Task: estimate the r2SCAN+rVV10 result for NbTiPt2S8 (C2/m).
Answer: volume of the unit cell 465.4 Å³ and number of atoms in the cell 24

Task: estimate the r2SCAN+rVV10 result for monoclinic MoGeBi (C2/m).
Answer: cell volume V (Z = 52) 3346 Å³

Q: What does r2SCAN give for hexagonal LaRh6Bi4 (P-6m2)?
A: The volume of the conventional unit cell is 219.4 Å³ and the number of atoms in the cell is 11.

Q: What does r2SCAN+D3(BJ) give for triclinic PN2Br5 (P1)?
A: The unit cell volume (8 atoms) is 248.7 Å³.